[r²SCAN+rVV10] GaBr2 (Pnna), (001) surface, ending in 2 Br over GaBr2: surface energy γ = 0.13 J/m²
[PBEsol] Hf3ZrB4N (Pmmm), (1 1 1) slab: surface energy γ = 2.63 J/m²
[BEEF-vdW] BaPd2Au4 intermetallic (I4/mmm), (1 0 1) slab, 12.9 Å thick (remark: doubtful: it includes the strain energy of another functional's geometry): surface energy γ = 0.88 J/m²
[HSE06] zirconium disilicide (ZrSi2) (Cmcm), (1 0 0) slab, 9.2 Å thick (remark: doubtful: it includes the strain energy of another functional's geometry): surface energy γ = 2.13 J/m²